Calculated properties

According to LDA, orthorhombic Ag$_5$Pt$_2$Ni (Cmmm, No. 65) (remark: doubtful: it includes the strain energy of another functional's geometry) has an E$_{mix}$ (ref. Pt$_3$Ag$_5$ and Ni$_3$Ag$_5$, both Cmmm) of -15.14 meV atom⁻¹.